Q: What does r²SCAN+U give for Cu2NiO3 [Pmmn]?
A: The cell volume V (12 atoms) is 117.5 Å³.

Task: estimate the DFT (PBEsol) result for Pd3Ag2Sn [P2/m].
Answer: cell volume V 192.8 Å³, number of formula units Z 2 and volume per atom 16.07 Å³

Task: estimate the MACE-MPA-0 (machine-learned potential) result for CsCrTe2 [R3m].
Answer: cell volume V (hexagonal axes) 403.7 Å³ and number of atoms in the cell 12

Task: estimate the DFT (PBEsol) result for LiIn2GaI4 [P2/m].
Answer: cell volume V (Z = 1) 274.8 Å³

Task: estimate the hybrid DFT (HSE06) result for Cd3HgSe4 [Pmm2].
Answer: cell volume V (8 atoms) 233.2 Å³

Task: estimate the MACE-MPA-0 (machine-learned potential) result for Ru3Co2Ni5 [R-3m].
Answer: cell volume V (hexagonal axes) 364.7 Å³ and number of atoms in the cell 30

Task: estimate the DFT (r2SCAN) result for In2AlSb3 [I-4m2].
Answer: cell volume V 398.2 Å³, number of formula units Z 2 and volume per atom 33.18 Å³

Q: What does DFT (PBEsol) give for Ta2WGe2Si4 [C222]?
A: The cell volume V is 260.8 Å³ and the number of formula units Z is 2.

Task: estimate the DFT (PBEsol) result for InGaNSb [Pmm2].
Answer: cell volume V 82.85 Å³ and number of formula units Z 1

Task: estimate the RPBE result for MgO.
Answer: cell volume V 80.69 Å³ and number of atoms in the cell 8

Q: What does DFT (PBEsol) give for HfZr3S8 [Amm2]?
A: The cell volume V is 478.4 Å³ and the number of atoms in the cell is 24.

Task: estimate the DFT (PBEsol) result for Ni4BC [I422].
Answer: cell volume V (12 atoms) 100.9 Å³ and volume per atom 8.407 Å³

Task: estimate the DFT (r2SCAN) result for BiScSe3 [P2_1/m].
Answer: cell volume V (Z = 2) 283.4 Å³

Task: estimate the DFT (LDA) result for Ba2SrAs2 [P-3m1].
Answer: cell volume V 168.9 Å³ and number of atoms in the cell 5

Q: What does SCAN+rVV10 give for SrSeV2O8 [C2/m]?
A: The cell volume V (24 atoms) is 341.9 Å³.

Q: What does DFT (PBEsol) give for In3GaBSb5 [R3m]?
A: The cell volume V (hexagonal axes, Z = 3) is 899.4 Å³.